Simulation summary

wurtzite cadmium telluride; PET-MAD-S 1.6+D3(BJ) (machine-learned potential); unit-cell volume (4 atoms) 138.2 Å³; volume per atom 34.55 Å³
Ca2Cu3 (P-3m1, trigonal); HISS; cell volume V (Z = 1) 123.6 Å³
D019 yttrium trialuminide (P63/mmc, hexagonal); HSE; cell volume 157.0 Å³; number of atoms in the cell 8
CdZn2S3 (Cc, monoclinic); PET-MAD-S 1.6 (machine-learned potential); unit cell volume 511.6 Å³; number of atoms in the cell 24; volume per atom 21.31 Å³
Mn2CoPd9 (P4/mmm); r²SCAN; unit cell volume 175.7 Å³; number of atoms in the cell 12
LaNb2Si2C (P4/mmm, tetragonal); GGA-PBEsol; cell volume V 103.8 Å³; number of formula units Z 1
In2Ga2S5Se (C2, monoclinic); SCAN; conventional cell volume (20 atoms) 413.7 Å³
Ga2SbP (P-4m2, tetragonal); GGA-PBEsol; unit cell volume 96.25 Å³; number of atoms in the cell 4
ZrSn2O6 (P42/mnm); r²SCAN; unit cell volume (18 atoms) 222.8 Å³
defect chalcopyrite zinc indium selenide; r2SCAN+rVV10; volume of the conventional unit cell (Z = 2) 375.1 Å³
MnFe2Ni2 (I4mm, tetragonal); MEAM (force field); volume of the unit cell 116.0 Å³; number of formula units Z 2
Ag7NbS6 (P1, triclinic); r²SCAN; conventional cell volume (14 atoms) 299.2 Å³; volume per atom 21.37 Å³
V3FePt2 (P4/mmm, tetragonal); r²SCAN; unit cell volume (Z = 1) 81.06 Å³
ScZn2SbSO5 (P1); r²SCAN; cell volume V (Z = 1) 124.6 Å³
L21 ZrCu2Al; WC; unit-cell volume (16 atoms) 236.1 Å³; volume per atom 14.76 Å³
In3GaAlN5 (R3m, rhombohedral); HSE; unit-cell volume (hexagonal axes, 30 atoms) 408.1 Å³
TiZrN2 (P-6m2, hexagonal); GGA-PBE; unit-cell volume 43.86 Å³; number of formula units Z 1
Hf3Ti2N5 (C2/m, monoclinic); PET-MAD-S 1.6 (machine-learned potential); volume of the conventional unit cell 217.5 Å³; number of formula units Z 2
TlCrGeSeS3 (P-1, triclinic); r²SCAN; conventional cell volume 364.6 Å³; number of atoms in the cell 14
Sr5Ta4O15 (P-3m1, trigonal); HSE; cell volume (Z = 1) 320.4 Å³; volume per atom 13.35 Å³
RuTiCN (Amm2, orthorhombic); BEEF-vdW; unit-cell volume 160.8 Å³; number of formula units Z 4
Y2Rh4Ga3BC2 (Amm2, orthorhombic); r²SCAN; unit cell volume 380.1 Å³; number of atoms in the cell 24
SrPtIn2 (P21/m, monoclinic); GGA-PBEsol; unit cell volume 190.8 Å³; number of formula units Z 2
NbAu (Pm-3m); GGA-PBEsol; unit cell volume (2 atoms) 35.13 Å³
hexagonal InGaO3 (P63/mmc, hexagonal); r²SCAN; unit cell volume (10 atoms) 115.8 Å³
chalcopyrite BeSnP2; SCAN+rVV10; cell volume (16 atoms) 315.2 Å³; volume per atom 19.70 Å³
IrAg2Ga8 (C2/m); r²SCAN; volume of the unit cell (Z = 2) 389.4 Å³
Co4InSn2Sb (I4/mmm, tetragonal); r²SCAN; unit cell volume (Z = 2) 272.3 Å³
BiGa32Al15O72 (P3, trigonal); r²SCAN; unit-cell volume (Z = 1) 1128 Å³; volume per atom 9.400 Å³
LiC4PN4F2 (Pbcm, orthorhombic); r²SCAN; unit cell volume (Z = 4) 786.2 Å³
YIrH6 (R-3m, rhombohedral); vdW-DF2; volume of the unit cell (hexagonal axes, 24 atoms) 216.3 Å³; volume per atom 9.013 Å³
L12 NiPt3 (Pm-3m, cubic); GGA-PBE; conventional cell volume (Z = 1) 58.25 Å³; volume per atom 14.56 Å³